At the optPBE-vdW level, Tl2SBr3Cl3 (space group Fmm2) shows a volume of the conventional unit cell of 1051 Å³ and a number of formula units Z of 4.
At the HSE06 level, Fe2P-type dinickel phosphide shows a unit cell volume of 96.57 Å³ and a number of formula units Z of 3.
According to r2SCAN+D4, rhombohedral Bi₂Sr₃S₄Te₂ (space group No. 166) has a unit cell volume (hexagonal axes) of 979.6 Å³ and a number of formula units Z of 3.
According to PBE, rhombohedral PtTc₂ (space group No. 166) has a cell volume V (hexagonal axes) of 133.0 Å³, a number of atoms in the cell of 9 and a volume per atom of 14.78 Å³.
At the r2SCAN+rVV10 level, tetragonal HfBaN₂ (space group No. 129) shows a unit cell volume of 142.0 Å³ and a number of atoms in the cell of 8.
At the r2SCAN+rVV10 level, hexagonal CrCs₆As₄ (space group No. 186) shows a volume of the conventional unit cell of 876.7 Å³ and a number of formula units Z of 2.
At the PBEsol level, MgCdCl2 (space group C2/m) (remark: doubtful: it relaxed to a cell whose proportions differ from the given one's by over 8%) shows a unit-cell volume of 210.3 Å³ and a number of formula units Z of 2.
According to HSE06, half-Heusler ScNiSb (space group F-43m) has a unit cell volume (12 atoms) of 223.3 Å³ and a volume per atom of 18.61 Å³.
At the vdW-DF2 level, cubic Cd₃BeS₄ (space group No. 215) shows a volume of the conventional unit cell of 192.6 Å³ and a number of formula units Z of 1.
At the CHGNet 0.3.0 (machine-learned potential) level, tetragonal Mn₂CaGe₂ (space group No. 139) shows a unit-cell volume (Z = 2) of 175.0 Å³ and a volume per atom of 17.50 Å³.
According to r²SCAN, tetragonal Al₂Au₂U (space group No. 129) has a cell volume V (Z = 2) of 199.2 Å³ and a volume per atom of 19.92 Å³.
At the PBEsol level, In4AlP5 (space group I-4m2) shows a cell volume V of 486.1 Å³ and a number of formula units Z of 2.
According to r²SCAN, trigonal Al₂GaAs₃ (space group No. 156) has a unit-cell volume of 137.1 Å³ and a number of atoms in the cell of 6.
At the PBE level, Ag9InSnSb (space group P4mm) shows a volume of the unit cell (12 atoms) of 233.0 Å³.
According to r2SCAN+rVV10, hexagonal CdHgSrF₆ (space group No. 174) has a volume of the unit cell of 115.2 Å³ and a number of atoms in the cell of 9.
According to r²SCAN, pyrite-type lead dioxide has a volume of the unit cell (12 atoms) of 154.6 Å³.
According to PBE, cubic NiNb₃ (space group No. 221) has a conventional cell volume (Z = 1) of 65.69 Å³.
According to PBEsol, monoclinic TbFCl₂ (space group No. 15) has a unit cell volume of 326.1 Å³ and a number of atoms in the cell of 16.
At the PET-OMat-S (machine-learned potential) level, monoclinic gadolinium dicarbide (space group No. 15) shows a unit-cell volume of 177.0 Å³ and a number of atoms in the cell of 12.
At the revPBE level, trigonal AlInN₂ (space group No. 156) shows a unit-cell volume of 53.80 Å³ and a number of formula units Z of 1.
At the r²SCAN level, Ir4CuAl5 (space group P4/mmm) shows a conventional cell volume of 133.1 Å³ and a number of atoms in the cell of 10.
At the PBE+D3(BJ) level, Sc2I3Br3 (space group R3) shows a volume of the unit cell (hexagonal axes) of 808.4 Å³ and a number of formula units Z of 3.
According to r²SCAN, K2IrBr2F4 (space group C2/m) has a cell volume (18 atoms) of 401.4 Å³ and a volume per atom of 22.30 Å³.
According to r²SCAN, orthorhombic Tl₃SbO₇ (space group No. 63) has a volume of the unit cell (Z = 4) of 583.9 Å³.
According to r2SCAN+rVV10, trigonal Mo₂S₃Te (space group No. 156) has a conventional cell volume of 117.7 Å³ and a number of formula units Z of 1.
At the LDA level, orthorhombic ordered Mg₀.₅Cd₀.₂₅Zn₀.₂₅Te (space group No. 25) shows a cell volume (8 atoms) of 253.3 Å³ and a volume per atom of 31.66 Å³.
According to HSE06, trigonal Ge₂SnS₂Te (space group No. 156) has a unit-cell volume (Z = 1) of 147.7 Å³.
According to r2SCAN+rVV10, K4P2O6·4H2O (space group Cc) has a conventional cell volume of 1138 Å³, a number of atoms in the cell of 96 and a volume per atom of 11.85 Å³.
According to r²SCAN, ZrNbN (space group P4/nmm) has a volume of the conventional unit cell of 86.70 Å³, a number of atoms in the cell of 6 and a volume per atom of 14.45 Å³.
According to HSE06, rhombohedral Al₃Sc₂Ge (space group No. 166) has a unit-cell volume (hexagonal axes) of 318.2 Å³, a number of atoms in the cell of 18 and a volume per atom of 17.68 Å³.
According to r²SCAN, cubic Pd₂NaH (space group No. 227) has a unit cell volume (Z = 8) of 508.3 Å³.
At the PET-OMat-S (machine-learned potential) level, tetragonal ordered W₁.₅Mo₀.₅CuRu₅ (space group No. 123) shows a unit-cell volume of 226.3 Å³, a number of atoms in the cell of 16 and a volume per atom of 14.15 Å³.